DFT results

Calculations on niobium gallium carbide MAX phase with r²SCAN yield a volume of the conventional unit cell (Z = 2) of 115.5 Å³.
With r2SCAN+U+rVV10, we obtain for CuAs₂O₆ in C2/m, monoclinic a volume of the conventional unit cell of 176.2 Å³ and a number of formula units Z of 2.
Calculations on Ga₄C₃ in R3̄m, rhombohedral with r²SCAN yield a volume of the conventional unit cell (hexagonal axes) of 258.9 Å³, a number of atoms in the cell of 21 and a volume per atom of 12.33 Å³.
Calculations on Ga₃B₅P₆O₂₄(PO₄)₂ in P4̄, tetragonal with r²SCAN yield a volume of the conventional unit cell of 563.0 Å³ and a number of formula units Z of 1.